Q: What does r2SCAN give for monoclinic Ti3V2N4 [C2/m, no. 12]?
A: The nearest neighbours (V–N) is 1.97 Å and the nearest neighbours (Ti–N) is 2.05 Å.

Q: What does r2SCAN give for triclinic ScHf2Mn9 [P1, no. 1]?
A: The nearest neighbours (Mn–Mn) is 2.48 Å, the nearest neighbours (Hf–Mn) is 2.89 Å and the nearest neighbours (Sc–Mn) is 2.90 Å.